Computed values

formula & symmetry & functional & result \\
\hline
Ti5MnFe4Pt2 & P4/mmm & PBE & volume 14 Å³/atom \\
UTc2Si2 & I4/mmm & r2SCAN & magnetic moment 0.4 μB/atom \\
NaNGeO & R3m & PBE & lowest optical phonon at the zone centre (negative if imaginary) 49.33 cm⁻¹ \\
UNi2B2 & I4/mmm & r2SCAN & largest atomic moment 2.11 μB; magnetisation 0.00 T; size of the spin polarisation at Fermi level 0.0 %; lead of parallel spins over the best other order -4.7 meV per magnetic atom \\